DFT results

compound & symmetry & case & functional & result \\
\hline
Au2Cd2La & I4/mmm & - & GGA-PBEsol & lowest zone-centre optic mode frequency (negative when imaginary) 54.92 1/cm; e-ph resistivity at 300 K (I ∥ ab) 13.63 μΩ·cm; phonon-induced electrical resistivity in the c direction at 300 K 18.09 μΩ·cm; electron-phonon mass enhancement parameter λ 0.405; electronic mean free path at T = 300 K 8.314 nm \\
H2HfSe & Pmn21 & uniaxial ε_[100] = +2%, ε⊥ = 0 & r²SCAN & lowest zone-centre optic mode frequency (negative when imaginary) 54.73 1/cm \\
ordered Ge0.25Sn0.625Si0.125 & Cmm2 & +1.5% biaxial strain parallel to (001) & SevenNet-0 (machine-learned potential) & lowest zone-centre optic mode frequency (negative when imaginary) 33.12 1/cm \\
CdPbSb4Sn2 & I-4 & +0.8% biaxial strain parallel to (001) & PET-OMat-S (machine-learned potential) & lowest zone-centre optic mode frequency (negative when imaginary) 19.78 1/cm \\
Pt2Zr & I4/mmm & - & GGA-PBEsol & lowest zone-centre optic mode frequency (negative when imaginary) 87.14 1/cm \\
C3NbRu2W3 & P3m1 & - & PET-MAD-S 1.6 (machine-learned potential) & lowest zone-centre optic mode frequency (negative when imaginary) 50.07 1/cm \\
CuPtTi & P4/nmm & - & r²SCAN & lowest zone-centre optic mode frequency (negative when imaginary) 90.29 1/cm \\
CFeY2Zn & P4/mmm & +1.2% strain applied along the [110] axis & HSE12s & lowest zone-centre optic mode frequency (negative when imaginary) 73.38 1/cm \\
F6HgNi & R-3 & - & GGA-PBEsol & lowest zone-centre optic mode frequency (negative when imaginary) 109.7 1/cm \\
Mo3Nb3RhRu & Pmm2 & - & GGA-PBEsol & lowest zone-centre optic mode frequency (negative when imaginary) 59.34 1/cm \\
In2AlGaAs2Sb2 & Pm & - & r²SCAN & lowest zone-centre optic mode frequency (negative when imaginary) 45.01 1/cm \\
Ca3F2Ge & Cmcm & - & PBE0 & lowest zone-centre optic mode frequency (negative when imaginary) 62.67 1/cm \\